First-principles data

SrY₂S₄ in #62 by DFT (r2SCAN) → rigidity modulus 34.1 GPa, elastic modulus (E) 86.7 GPa, negative ratio of transverse to axial strain 0.27, calculated density 3.79 g/cc, bulk modulus under hydrostatic loading 62.3 GPa, A^U 0.22 [experiment: density 3.82 g/cm³ (orthorhombic, X-ray density)]
Li2SiF6 in P321 by DFT (r2SCAN) (remark: signs depend on the cell's orientation) → purely electronic Pockels coefficient r11 0.01 pm/V, purely electronic Pockels coefficient r41 0.00 pm/V
ScAl₇N₈ in #8 by hybrid DFT (HSE06) → ion-clamped dielectric constant 4.39, refractive index n 2.10, birefringence Δn 0.038, reflectance R (hν < E_g) 0.125, electronic polarizability α_e 22.0 Å³ per formula unit
BiCuOSe in #129, temperature: 600, bands: hse06, carriers: holes, doping: 19 by r²SCAN's bands fitted to HSE06's (with spin-orbit coupling) → SOC-included HSE06 gap of the input bands 0.77 eV
Sr₂NiPdTe₄ in #12 by DFT (r2SCAN) → atomic volume 31 Å3/atom
Y₆MoO₁₂ in #148, neutral O vacancy (V_O), at (0.04, 0.18, 0.89), Wyckoff 18f, μ_O at the O-rich limit by DFT (r2SCAN) → unrelaxed E_form 5.84 eV, ΔM_tot 0.0 μB
CaLaMgAg in #99 by DFT (r2SCAN) → Ca 3d projected DOS at the Fermi level (states/eV per Ca atom) 0.59, La 5d projected DOS at the Fermi level (states/eV per La atom) 1.31, La 4f projected DOS at the Fermi level (states/eV per La atom) 0.11, Ag 4d projected DOS at the Fermi level (states/eV per Ag atom) 0.039
CrNpCl6 in C2/m by hybrid DFT (HSE06) → theoretical band gap E_g 1.3 eV